DFT results

## PbVO3 [P4mm]
r²SCAN results
magnetic moment per formula unit: 0.00 μB